DFT results

Q: What does DFT (r2SCAN) give for Ir3SiO8 in No. 71?
A: The conventional cell volume is 238.8 Å³ and the number of atoms in the cell is 24.

Q: What does DFT (r2SCAN) give for Zr2P3S in No. 99?
A: The volume of the unit cell is 101.9 Å³, the number of atoms in the cell is 6 and the volume per atom is 16.99 Å³.

Q: What does DFT (r2SCAN) give for BaSr3Sc2Ga2O10 in No. 1?
A: The conventional cell volume (18 atoms) is 260.5 Å³.

Task: estimate the OFR2 result for In6NP4As in No. 156.
Answer: unit cell volume 289.8 Å³, number of atoms in the cell 12 and volume per atom 24.15 Å³

Q: What does DFT-PBEsol give for ScWFe in Imma?
A: The conventional cell volume is 186.8 Å³ and the number of atoms in the cell is 12.

Task: estimate the DFT (r2SCAN) result for BaSbClF6 in R3m.
Answer: cell volume V (hexagonal axes) 527.3 Å³, number of atoms in the cell 27 and volume per atom 19.53 Å³

Task: estimate the PET-OMat-S (machine-learned potential) result for InGa2BAs4 in No. 160.
Answer: cell volume V (hexagonal axes) 544.5 Å³, number of atoms in the cell 24 and volume per atom 22.69 Å³

Task: estimate the r2SCAN0 result for Mg7Al22O40 in Cm.
Answer: unit-cell volume 1265 Å³ and number of atoms in the cell 138

Q: What does DFT-PBEsol give for Au3SiTe4 in No. 121?
A: The conventional cell volume is 462.6 Å³ and the number of atoms in the cell is 16.

Task: estimate the DFT-PBEsol result for Ti7Co6 in No. 166.
Answer: volume of the unit cell (hexagonal axes) 503.4 Å³ and number of atoms in the cell 39

Q: What does DFT (r2SCAN) give for CuNi3Se6 in R3?
A: The cell volume (hexagonal axes) is 530.4 Å³, the number of formula units Z is 3 and the volume per atom is 17.68 Å³.

Q: What does DFT (r2SCAN) give for MgNi7 in Fm-3m?
A: The unit cell volume (Z = 4) is 353.3 Å³.